Q: What does PET-MAD-S 1.6 (machine-learned potential) give for Cs₂TeI₃Cl₃ [Fmm2, #42]?
A: The cell volume is 1446 Å³ and the number of formula units Z is 4.

Task: estimate the r2SCAN+rVV10 result for CuLaBaTeSe₂ [Pnma, #62].
Answer: cell volume 669.4 Å³, number of atoms in the cell 24 and volume per atom 27.89 Å³

Q: What does r²SCAN give for SmTh3Pt12 [P4/mmm]?
A: The volume of the conventional unit cell (Z = 1) is 295.4 Å³.

Q: What does GGA-PBEsol give for MgYRh2Ga2 [P-3m1]?
A: The unit cell volume is 103.1 Å³ and the number of atoms in the cell is 6.